First-principles data

We ran DFT (r2SCAN) on ordered Sr₀.₅Ca₀.₅F₂ in I4₁/amd (600 K) and found that its median phonon mean free path for heat conduction is 8.4 nm, its median speed of heat-carrying phonons is 2.9 km/s and its τ_median of heat-conducting phonons is 2.5 ps.

When beta-platinic oxide (600 K) is calculated with DFT (r2SCAN), the median phonon mean free path for heat conduction is 61 nm, the median speed of heat-carrying phonons is 3.3 km/s and the τ_median of heat-conducting phonons is 19 ps.

We ran DFT (r2SCAN) on ordered Mg₀.₅Zn₀.₅O in P3m1 (300 K) and found that its median phonon mean free path for heat conduction is 85 nm, its median speed of heat-carrying phonons is 3.3 km/s and its τ_median of heat-conducting phonons is 26 ps.

When teepleite (Na₂BO₄H₄Cl) (300 K) is calculated with DFT (r2SCAN), the median phonon mean free path for heat conduction is 8.6 nm, the median speed of heat-carrying phonons is 2.7 km/s and the τ_median of heat-conducting phonons is 3.0 ps.